RbIn3Cr2O8(OH)6 (space group R-3m, rhombohedral) by DFT (r2SCAN) -> conduction-band Fröhlich electron–phonon coupling constant 9.86, Fröhlich polaron coupling constant for holes 3.81, hole polaron binding energy 195 meV, average longitudinal optical (LO) phonon energy 47 meV
K2CuVSe4 (space group Fddd, orthorhombic) by r2SCAN+rVV10 and r2SCAN -> conduction-band Fröhlich electron–phonon coupling constant 2.43, electron polaron binding energy 45 meV, electron polaron effective mass 3.1 m0, Fröhlich polaron coupling constant for holes 2.33, hole polaron binding energy 43 meV, hole effective mass including the polaron correction 2.5 m0